Calculated properties

H2HgNCl (Pmma, no. 51), +1% uniaxial strain along [010] by evGW@r²SCAN → theoretical band gap 5.45 eV
NiCoTe2 (P-4m2, no. 115) by HSE06 → theoretical band gap 0.00 eV
HfTiPd2W2 (Imm2), +2.25% uniaxial strain along [010] by mBEEF → theoretical band gap 0.00 eV
Ca2ScBiO6 (R-3) by TPSS → theoretical band gap 2.26 eV
YPdAs (F-43m) by HSE06 → theoretical band gap 0.82 eV
Cs3K3CaBr8 (R-3m, no. 166) by HSE06 → theoretical band gap 5.58 eV
Rb4SiO4 (P-1, no. 2), -1% uniaxial strain along [100] by r²SCAN → theoretical band gap 3.26 eV
ZrS2 (R-3m) by r²SCAN+D3(BJ) → theoretical band gap 1.09 eV [experiment: ZrS2 (P-3m1): band gap = 1.68 eV (n-type)]
Zr3Sn7O20 (P2/m, no. 10) by HSE06 → theoretical band gap 3.16 eV
Y4Si2O7S3 (I41/amd, no. 141) by HSE06 → theoretical band gap 3.53 eV [experiment: band gap = 3.6 eV (approximate)]
Ga2AlVO6 (C2/c) by HSE06 → theoretical band gap 3.35 eV
VSiTe3 (P-1, no. 2) by HSE06 → theoretical band gap 0.61 eV